Calculated properties

r²SCAN+D3(BJ) run on 1T-HfTe2 [P-3m1] finished: unit-cell volume (Z = 1) = 92.07 Å³
PBE run on hexagonal Al3Er3GePd2 [P-62m] finished: volume of the conventional unit cell (Z = 1) = 180.3 Å³, volume per atom = 20.03 Å³